First-principles data

formula, space group, functional, maximum altermagnetic splitting ΔE_max [eV], average altermagnetic spin splitting [eV], altermagnetic (AM) stabilisation energy ΔE = min(E_non-AM) − min(E_AM) [meV per magnetic atom]
tetragonal Mn2MoO5, "I4_1/amd, no. 141", r2SCAN+U, 0.18, 0.043, 2.0